CaLi2Te4Th [#10] | r2SCAN+rVV10 | electron density of states mass 0.77 m_e | effective density of conduction states at 300 K 1.7e+19 per cm³ | distance to the next conduction band 1.01 eV | hole mass 0.81 m_e | hole density of states mass 2.0 m_e | effective density of valence states at 300 K 7.3e+19 per cm³
O4SSr [#63] | DFT (r2SCAN) | electron density of states mass 0.51 m_e | effective density of conduction states at 300 K 9.1e+18 per cm³ | distance to the next conduction band 1.96 eV | hole mass 5.0 m_e | hole density of states mass 8.0 m_e | effective density of valence states at 300 K 5.7e+20 per cm³